DFT results

compound & symmetry & theory & result \\
\hline
orthorhombic SbNO & I2$_1$2$_1$2$_1$, No. 24 & HSE06 & conventional cell volume 246.6 Å³; number of atoms in the cell 12 \\
tetragonal IrPd & P4/mmm, No. 123 & PBEsol & unit cell volume 28.50 Å³; number of atoms in the cell 2 \\
tetragonal CaNi$_2$Sb$_2$ & I4/mmm, No. 139 & PET-OMat-S (machine-learned potential) & unit-cell volume (Z = 2) 205.5 Å³ \\
cubic Na$_3$Dy$_4$AgCu$_{24}$O$_{32}$ & Im-3, No. 204 & r2SCAN+U & volume of the conventional unit cell 1367 Å³; number of formula units Z 2; volume per atom 10.68 Å³ \\
monoclinic SrMn$_3$Al$_9$ & C2/m, No. 12 & r²SCAN & volume of the unit cell (Z = 2) 431.9 Å³ \\
monoclinic Si$_3$Ge$_3$N$_8$ & Cc, No. 9 & PET-OMAD-S (machine-learned potential) & cell volume V 639.8 Å³; number of atoms in the cell 56; volume per atom 11.43 Å³ \\
orthorhombic RbSc$_2$F$_7$ & Cmmm, No. 65 & PBEsol & unit cell volume (Z = 2) 283.8 Å³ \\
CaB2C6 & P6/mmm & HSE06 & unit-cell volume 103.2 Å³; number of formula units Z 1 \\
tetragonal Tl$_2$ZnF$_4$ & I4/mmm, No. 139 & r²SCAN & unit cell volume 234.6 Å³; number of atoms in the cell 14 \\
KCuTi2Se4 & R-3m & r2SCAN+rVV10 & cell volume V (hexagonal axes, 24 atoms) 493.0 Å³ \\
tetragonal hafnium orthosilicate & I4$_1$/amd, No. 141 & SevenNet-l3i5 (machine-learned potential) & cell volume (Z = 4) 263.6 Å³; volume per atom 10.98 Å³ \\
K2S & Fm-3m & r²SCAN & unit cell volume (Z = 4) 406.5 Å³; volume per atom 33.88 Å³ \\
orthorhombic BaCoF$_4$ & Cmc2$_1$, No. 36 & PBE0 & volume of the conventional unit cell 365.5 Å³; number of atoms in the cell 24 \\
monoclinic indium monoselenide & C2/m, No. 12 & r2SCAN+rVV10 & unit cell volume 1603 Å³; number of atoms in the cell 48 \\
fcc platinum & - & PBE+rVV10L & unit-cell volume (4 atoms) 61.86 Å³; volume per atom 15.47 Å³ \\
hexagonal BaCdSi & P-6m2, No. 187 & PBEsol & unit cell volume (Z = 1) 86.25 Å³ \\